Computed values

With GGA-PBEsol, we obtain for NiAs-type RhBi [P63/mmc] a density of states within about 0.2 eV of the Fermi level of 0.606 states/eV per atom and a mean Fermi velocity of 6.443 10⁵ m/s.